Q: What does r2SCAN meta-GGA give for ThPtGa (P-62m)?
A: The imaginary part of the interband dielectric function at 3 eV is 14 and the imaginary part of the interband dielectric function at 5 eV is 13.

Q: What does r2SCAN, with independent particles give for Li3Nb6O11 (P-3m1)?
A: The imaginary part of the film's refractive index at 365 nm is 0.84 and the n_film(365 nm) is 2.40.